Simulation summary

| formula | symmetry | functional | remark | result |
|---|---|---|---|---|
| magnesium manganese(III) oxide (MgMn2O4) | I4_1/a | SevenNet-0 (machine-learned potential) | not the ground state | conventional cell volume 315.3 Å³; number of formula units Z 4 |
| W5NbTa4 | Cmmm | r2SCAN | - | conventional cell volume 335.6 Å³; number of formula units Z 2; volume per atom 16.78 Å³ |
| NiCu3 | P6_3/mmc | r2SCAN | - | conventional cell volume 89.49 Å³; number of formula units Z 2 |
| Pd6B | Fddd | r2SCAN | - | conventional cell volume 784.6 Å³; number of atoms in the cell 56; volume per atom 14.01 Å³ |
| SnP2S6 | R3 | RPBE | - | conventional cell volume (hexagonal axes, Z = 3) 847.3 Å³ |
| Be2MgF6 | C2/c | r2SCAN | - | conventional cell volume 391.7 Å³; number of formula units Z 4 |
| AlGa2As3 | I-4m2 | PBEsol | - | conventional cell volume (12 atoms) 277.6 Å³ |
| VTa2SiC | Cmcm | r2SCAN | - | conventional cell volume 267.8 Å³; number of atoms in the cell 20; volume per atom 13.39 Å³ |